Crystal; Space group; Functional; Result
tetragonal lanthanum dicarbide; -; DFT (r2SCAN); "conventional cell volume 102.5 Å³; number of atoms in the cell 6"
chalcopyrite ZnGeSb2; -; r²SCAN+rVV10; conventional cell volume (Z = 4) 449.6 Å³
CdAlSbTe; R3m, rhombohedral; hybrid DFT (HSE06); "conventional cell volume (hexagonal axes) 383.6 Å³; number of formula units Z 3; volume per atom 31.97 Å³"
Cu2Ga2Te3S; Pc; r²SCAN+rVV10; "conventional cell volume 393.0 Å³; number of formula units Z 2"